DFT results

A neutral vacant Sr site in orthorhombic strontium tin oxide SrSn2O3 in Pcca (strontium-rich environment) was studied in r2SCAN+rVV10, where its unrelaxed formation energy equals 8.77 eV.
a film of rhombohedral GST124(0001) on tetragonal rubidium tetrafluoroaluminate (001) was studied in r2SCAN+rVV10 with HSE06 band edges, where its valence offset (film less substrate) equals 3.02 eV.